Computed values

LAK predicts that HfPd2P2 (P-3m1) has an E_form of -0.71 eV/atom.
DFT-r2SCAN predicts that Ti₈In₂Sb (C2/m, #12) has a Drude plasma frequency of 1.35 eV, a vF,rms of 1.64 ×10⁵ m/s, a resistivity–mean free path product (ρλ) of 48.0 ×10⁻¹⁶ Ω m², a minimum plasma energy ħω_p of 0.95 eV, a largest principal plasma frequency of 1.75 eV and a product of bulk resistivity and mean free path (ρ0λ) along the optimal axis of 30.0 ×10⁻¹⁶ Ω m².
PET-OMAD-S (machine-learned potential) gives Zr₈Au₄Zn₃Hg (Immm, #71) a transverse acoustic velocity vT in polycrystalline form of 1.683 km/s and a Debye temperature ΘD from the average sound velocity of 213.3 K.
DFT-HSE06 gives magnesium substituting for titanium adjacent to an oxygen vacancy defect in rutile (TiO₂) (remark: sensitive to the host's soft mode) an E_bind for Mg_Ti (q = -2) + Vac_O (q = +2) -> (Mg_Ti–Vac_O) (q = 0) (isolated defects minus complex) of 0.29 eV and an E_bind for Mg_Ti (q = -2) + Vac_O (q = +1) -> (Mg_Ti–Vac_O) (q = -1) (isolated defects minus complex) of 0.16 eV.